monoclinic Ga$_2$In$_5$Ca$_4$ in P2/m by r2SCAN → V$_{zz}$ at the Ga nucleus -4.59 ×10²¹ V/m², EFG asymmetry (Ga) 0.91, Ga quadrupolar coupling constant C$_Q$ (absolute value) 19.0 MHz, maximum gallium nuclear quadrupole resonance (NQR) frequency 10.7 MHz
BaGaSb3 in Cc by r²SCAN+rVV10 → V$_{zz}$ at the Ba nucleus 7.39 ×10²¹ V/m², EFG asymmetry (Ba) 0.97, Ba quadrupolar coupling constant C$_Q$ (absolute value) 42.2 MHz, maximum barium nuclear quadrupole resonance (NQR) frequency 24.2 MHz, V$_{zz}$ at the Ga nucleus 3.31 ×10²¹ V/m², EFG asymmetry (Ga) 0.87
hexagonal AcH$_3$S$_3$O$_{12}$ in P6$_3$ by r2SCAN → V$_{zz}$ at the S nucleus 4.65 ×10²¹ V/m², EFG asymmetry (S) 0.16, S quadrupolar coupling constant C$_Q$ (absolute value) 7.80 MHz, maximum sulfur nuclear quadrupole resonance (NQR) frequency 3.91 MHz
trigonal CrZnAgF$_6$ in P$\bar{3}$1c by r²SCAN+U → V$_{zz}$ at the Cr nucleus 0.67 ×10²¹ V/m², EFG asymmetry (Cr) 0.00, Cr quadrupolar coupling constant C$_Q$ (absolute value) 2.43 MHz, maximum chromium nuclear quadrupole resonance (NQR) frequency 1.21 MHz, V$_{zz}$ at the F nucleus -7.64 ×10²¹ V/m², EFG asymmetry (F) 0.68
Ba6RhAu2In in R3 by r2SCAN → V$_{zz}$ at the Rh nucleus -4.64 ×10²¹ V/m², EFG asymmetry (Rh) 0.00, V$_{zz}$ at the In nucleus -0.93 ×10²¹ V/m², EFG asymmetry (In) 0.00, In quadrupolar coupling constant C$_Q$ (absolute value) 17.3 MHz, maximum indium nuclear quadrupole resonance (NQR) frequency 2.89 MHz
rhombohedral RhNi$_3$Mg$_4$ in R$\bar{3}$m by r2SCAN → V$_{zz}$ at the Rh nucleus -0.92 ×10²¹ V/m², EFG asymmetry (Rh) 0.00
monoclinic NaP$_2$ in C2/m by r2SCAN → V$_{zz}$ at the Na nucleus -0.98 ×10²¹ V/m², EFG asymmetry (Na) 0.81, Na quadrupolar coupling constant C$_Q$ (absolute value) 2.46 MHz, maximum sodium nuclear quadrupole resonance (NQR) frequency 1.36 MHz
orthorhombic Ti$_5$Te in Cmmm by r2SCAN → V$_{zz}$ at the Te nucleus 7.76 ×10²¹ V/m², EFG asymmetry (Te) 0.32
cubic LaCa$_3$Sb$_3$ in P2$_1$3 by r²SCAN+rVV10 → V$_{zz}$ at the La nucleus -3.74 ×10²¹ V/m², EFG asymmetry (La) 0.00, La quadrupolar coupling constant C$_Q$ (absolute value) 18.6 MHz, maximum lanthanum nuclear quadrupole resonance (NQR) frequency 3.99 MHz, V$_{zz}$ at the Sb nucleus 7.18 ×10²¹ V/m², EFG asymmetry (Sb) 0.86
LiMn2SbO6 in R3 by r²SCAN+U → V$_{zz}$ at the Li nucleus 0.075 ×10²¹ V/m², EFG asymmetry (Li) 0.00, Li quadrupolar coupling constant C$_Q$ (absolute value) 0.073 MHz, maximum lithium nuclear quadrupole resonance (NQR) frequency 0.036 MHz, V$_{zz}$ at the Sb nucleus 3.27 ×10²¹ V/m², EFG asymmetry (Sb) 0.00
Cu5Au5Al2 in C2/m by r2SCAN → V$_{zz}$ at the Al nucleus -0.78 ×10²¹ V/m², EFG asymmetry (Al) 0.53, Al quadrupolar coupling constant C$_Q$ (absolute value) 2.75 MHz, maximum aluminum nuclear quadrupole resonance (NQR) frequency 0.786 MHz
orthorhombic TiMn$_3$CaSr$_3$O$_{12}$ in Pma2 by r²SCAN+U → V$_{zz}$ at the Ca nucleus -1.38 ×10²¹ V/m², EFG asymmetry (Ca) 0.05, Ca quadrupolar coupling constant C$_Q$ (absolute value) 1.37 MHz, maximum calcium nuclear quadrupole resonance (NQR) frequency 0.293 MHz, V$_{zz}$ at the Ti nucleus -3.49 ×10²¹ V/m², EFG asymmetry (Ti) 0.13